Simulation summary

Q: What does r2SCAN+rVV10 with HSE06 band edges give for ScAlN2(010) [wurtzite (10-10)] deposited on PbSe(100)?
A: The valence offset (film less substrate) is -1.26 eV.

Task: estimate the r2SCAN+rVV10 result for SrY2S4 in Fd-3m.
Answer: field gradient Vzz (Sr) 0.00 ×10²¹ V/m², field gradient Vzz (Y) -3.78 ×10²¹ V/m², field gradient's asymmetry (Y) 0.00, field gradient Vzz (S) -1.79 ×10²¹ V/m², field gradient's asymmetry (S) 0.00 and quadrupole coupling size (S) 3.01 MHz

Task: estimate the r2SCAN result for marcasite-type RuSb2.
Answer: thermal expansion at 300 K (a) 6.8 ppm/K, thermal expansion at 300 K (b) 6.7 ppm/K and thermal expansion at 300 K (c) 8.1 ppm/K

Task: estimate the r2SCAN result for SrMg9In3 in C2/m.
Answer: mean Bader charge (Sr) 1.27 e, mean Bader charge (Mg) 0.93 e and mean Bader charge (In) -2.98 e

Q: What does r2SCAN give for CrIr2Ag in P4/mmm?
A: The energy above competing phases is 44 meV/atom, the cohesive energy is 5.29 eV/atom and the states at Fermi level is 0.64 per eV per atom.

Q: What does r2SCAN give for HgVTeO6 in C2/c?
A: The volume is 13.3 Å³ per atom.

Q: What does r2SCAN+rVV10 give for C26H24N2O4 in P-1?
A: The field gradient Vzz (N) is -7.50 ×10²¹ V/m², the field gradient's asymmetry (N) is 0.16, the quadrupole coupling size (N) is 3.71 MHz and the highest NQR line (N) is 2.93 MHz.

Task: estimate the r2SCAN with HSE06 band edges result for substitutional Sb on the Ge site in chalcopyrite MgGeP2.
Answer: emission width at 300 K (hole capture at charge 0) 0.35 eV

Task: estimate the r2SCAN+rVV10 shifted to the HSE06 gap result for α-Bi2O2(SeO3).
Answer: refractive index at 589 nm (along a) 2.22, refractive index at 589 nm (along b) 2.23 and refractive index at 589 nm (along c) 2.29

Q: What does r2SCAN shifted to the HSE06 gap give for AgSbAsO6 in C2/c?
A: The refractive index at long wavelengths is 2.35, the electronic permittivity is 5.53, the refractive index at 589 nm is 3.69, the birefringence at long wavelengths is 0.545, the birefringence at 589 nm is 2.918 and the onset of direct absorption at 1 per μm is 2.05 eV.

Q: What does r2SCAN give for AmPd2 in Fd-3m?
A: The mean Bader basin volume (Am) is 20.7 Å³ and the mean Bader basin volume (Pd) is 18.6 Å³.

Q: What does r2SCAN give for Zr4V3WFe4 in Amm2?
A: The net moment is 0.00 μB per atom.

Q: What does r2SCAN give for Zr3Si2 in P4/mbm?
A: The spin polarisation of the current, negative for the minority spin is 0.00 %, the lowest plasma frequency of any direction is 3.38 eV, the highest plasma frequency of any direction is 3.85 eV, the resistivity times mean free path is 13.9 10⁻¹⁶ Ω m², the resistivity times mean free path, along the best axis is 11.7 10⁻¹⁶ Ω m² and the resistivity times mean free path, along the worst axis is 15.4 10⁻¹⁶ Ω m².

Q: What does r2SCAN give for Sr4N2F5 in Immm?
A: The plasma frequency is 1.12 eV, the rms Fermi velocity is 2.40 ×10⁵ m/s, the resistivity times mean free path is 98.0 ×10⁻¹⁶ Ω m², the lowest plasma frequency is 0.12 eV, the highest plasma frequency is 1.94 eV and the resistivity times mean free path along best axis is 33.2 ×10⁻¹⁶ Ω m².

Q: What does HSE06 give for the Tl5Se2I (0 0 1) surface in I4/mcm (terminated by half a layer of I over 2 Tl, from the bulk band edges)?
A: The surface ionization energy is 4.63 eV.

Task: estimate the r2SCAN result for Ti3ZnN in Pm-3m.
Answer: plasma frequency 3.12 eV, rms Fermi velocity 2.90 ×10⁵ m/s and resistivity times mean free path 14.9 ×10⁻¹⁶ Ω m²